Within r2SCAN meta-GGA, Bi2O4Zn (C2/m) is found to have an energy above hull of 61 meV/atom, a cohesive energy of 3.81 eV/atom, a density of 8.62 g/cm³ and a formation energy with spin-orbit coupling of -1.205 eV/atom.